With rVV10, we obtain for Sn3S4Se2 [C2/m] (-3% uniaxial strain along [010]) a calculated band gap of 0.38 eV.

Calculations on Al20.2Si19.4O43.5N16.9 glass with a learned potential yield a ρ of 2.778 g/cm^3, a number of atoms per unit volume of 82.746 atoms/nm³ and an average cation coordination of 4.159.

Calculations on the (11-20) face of Cs6OBr4 [R-3c] with r2SCAN+rVV10 yield a surface formation energy of 0.20 J/m2.

Calculations on LaIn2Sn2 [Cmcm] with r2SCAN yield a number of electrons in occupied 5d states per La atom of 2.4, an occupied La 5d band centre relative to EF of -2.43 eV, a number of electrons in occupied 4f states per La atom of 0.2, an occupied La 4f band centre relative to EF of -1.18 eV, a number of electrons in occupied 5s states per In atom of 1.2 and an occupied In 5s band centre relative to EF of -5.02 eV.

With r2SCAN+rVV10, we obtain for the (021) face of LaI3 [Cmcm] (top layer I, then La, from the bulk band edges) a valence band maximum below the vacuum level of 6.33 eV.

With r2SCAN, we obtain for Y3FeAlS7 [P63] a ΔE_hull of 18 meV atom⁻¹, a cohesive energy of 5.29 eV/atom and a mass density of 3.87 g/cm^3.

With r2SCAN, we obtain for orthorhombic perovskite CdHfO3 a shear modulus of 85 GPa and an elastic modulus of 223 GPa.

Calculations on Ni2Th7O12 [I4/mmm] with r2SCAN yield a formation energy per atom of -3.57 eV/atom.

Calculations on an Al(111)/AlN(11−20) (wurtzite type) stack with r2SCAN+rVV10 (remark: this method failed its lab check) yield an interface separation energy of 1.73 J/m2, a work of adhesion (lesser of the work of separation and twice the metal surface energy) of 1.73 J/m2 and a contact angle (CA) of 47 °.

With r2SCAN+rVV10, we obtain for CoSi(110) on a ZnSnSb2(110) substrate a d_min (film–substrate) of 2.48 angstrom and an interfacial dipole shift of 0.51 eV.

With r2SCAN+rVV10 with HSE06 band edges, we obtain for the Ba self-interstitial in BaMg5Bi4 [P-3m1] (remark: further charges may be stable) a (2+/+) defect level above the top of the valence band of 0.56 eV, a (2+/+) defect level below the bottom of the conduction band of 0.03 eV, a (+/0) defect level above the top of the valence band of 0.58 eV and a (+/0) defect level below the bottom of the conduction band of 0.01 eV.

Calculations on La2Mg4AgAu [Amm2] with r2SCAN yield a K0 of 52 GPa.

Calculations on LaRuGe [P4/nmm] with r2SCAN yield a size of the Ru NMR quadrupolar coupling CQ of 24.2 MHz, a highest pure quadrupole resonance frequency of ruthenium of 7.27 MHz, a Vzz at the Ge nucleus of -1.26 ×10²¹ V/m², an asymmetry parameter of the electric field gradient at Ge of 0.00, a size of the Ge NMR quadrupolar coupling CQ of 5.98 MHz and a highest pure quadrupole resonance frequency of germanium of 0.997 MHz.

Calculations on Ba2Cu4SnSb3 [P-4m2] with r2SCAN yield a number of electrons in occupied 5p states per Sn atom of 3.1, an occupied Sn 5p band centre relative to EF of -2.76 eV, a number of electrons in occupied 5s states per Sb atom of 1.7, an occupied Sb 5s band centre relative to EF of -9.45 eV, a number of electrons in occupied 5p states per Sb atom of 4.2 and an occupied Sb 5p band centre relative to EF of -2.82 eV.

Calculations on Ca3Ag2Zn4 [C2/m] with r2SCAN yield a Vzz at the Ag nucleus of 7.77 ×10²¹ V/m² and an asymmetry parameter of the electric field gradient at Ag of 0.34.

With r2SCAN, we obtain for Ba2Au3Sn4Sb [P-4m2] a dNN(Au–Sn) of 2.72 angstrom, a dNN(Sn–Sb) of 2.92 angstrom and a dNN(Ba–Sn) of 3.72 angstrom.

With r2SCAN, we obtain for CuFe2S4 [R3m] a magnetic transition temperature (MFA) of 374 K and a Weiss temperature θW of 283 K.

With r2SCAN, we obtain for ZnInON [Pmc2_1] (at 300 K) an upper cut-off frequency enclosing 50% of the integrated spectral thermal conductivity κ(ω) of 62 cm^-1 and an upper cut-off frequency enclosing 90% of the integrated spectral thermal conductivity κ(ω) of 135 cm^-1.

Calculations on SrLaPtAu [Amm2] with r2SCAN yield an ε1 at 633 nm of 1.6 and an imaginary permittivity ε″ at 633 nm of 7.4.

With r2SCAN + spin-orbit coupling, we obtain for Ba7Sb4O [C2/m] an Eg (r2SCAN+SOC) of 1.21 eV.

Calculations on GeSiSe glass (atomic ratio Ge:Si:Se = 10:17:73) with r2SCAN+D3 (remark: a learned potential made the glass) yield a per-atom formation energy of -0.249 eV/atom.

Calculations on Fm-3m YSb(100) on Fm-3m Cu(111) with r2SCAN+rVV10 yield a work of separation per unit area of 1.88 J/m2, a d_min (film–substrate) of 2.61 angstrom and a work function of YSb minus that of Cu of -0.850 eV.

With PBEsol, we obtain for V2CrMn [Fm-3m] a formation energy per atom of -0.22 eV/atom.

With r2SCAN, we obtain for Fe2Ni [P-3m1] a formation energy per atom of 0.02 eV/atom.

With rev-vdW-DF2, we obtain for the (001) face of SnZnGe2O6 [C2/c] (10.6 Å film) (remark: doubtful: it includes the strain energy of another functional's geometry) a surface formation energy of 0.53 J/m2.

Calculations on In2AlCrO6 [R3] with r2SCAN+U shifted to the HSE06 gap yield a direct absorption edge (α = 1 μm⁻¹) of 4.46 eV, a calculated absorption onset relative to the band gap of 1.00 eV, a direct absorption edge (α = 10 μm⁻¹) of 4.92 eV, an α at 589 nm (direct transitions only) of 0.00 per μm and an ideal solar cell efficiency η (thickness L = 0.5 μm, direct absorption) of 0.0 %.

Calculations on Zr3Ag2In4 [C2/m] with r2SCAN yield a σ_abs/V for a small spherical nanoparticle in water at λ = 400–700 nm of 13 μm²/μm³ and a σ_abs/V for a small spherical nanoparticle in water at λ = 700–1350 nm of 5.4 μm²/μm³.

Calculations on As on Si's site in moganite (SiO2) [C2/c] (site 8f at 0.17 0.25 0.15) with r2SCAN with HSE06 band edges yield a zero-phonon line for hole capture in charge state 0 of 4.23 eV, a relaxation energy for hole capture in charge state 0 of 2.36 eV, a mean energy of the phonons coupled to hole capture by a centre of charge 0 of 63 meV, a Huang–Rhys factor (lower bound) for hole capture in the 0 charge state of 37.4, a classical nonradiative hole-trapping barrier (defect charge 0 before capture) of 0.37 eV and a PL peak position for radiative hole capture by the 0 charge state of 1.87 eV.

Calculations on the (10-10) face of NiCoAsO6 [P-31c] (top layer CoO2 (out of CoAsO4), then AsO2 (out of CoAsO4) and Ni2O4) with r2SCAN yield a surface formation energy of 1.46 J/m2.

Calculations on Bi2Sb2S3 [R-3m] with HSE06 yield a calculated band gap of 0.00 eV.

Calculations on Ga7PAs4Sb2 [R3m] with BEEF-vdW yield a calculated band gap of 0.00 eV.

Calculations on Cu2MgSiTeSe3 [Cm] with HSE06 yield a magnetization M of 0.00 Bohr magnetons per atom.